Simulation summary

Calculations on Rh$_3$Te$_8$ (space group R-3, #148) with r2SCAN meta-GGA yield a magnetic moment of 0.00 μB per formula unit.

Calculations on hexagonal barium zirconium selenide with r²SCAN+rVV10 yield a magnetic moment of 0.00 μB/formula unit.

Calculations on La$_2$GdV$_2$N$_6$ (space group I4/mmm, #139) with r2SCAN meta-GGA yield a total magnetic moment of 0.00 μB per formula unit.

With mBEEF, we obtain for CrTaF6 (space group Fm-3m) (remark: other calculations of this phase find no net moment) a magnetic moment of 4.05 μB/formula unit.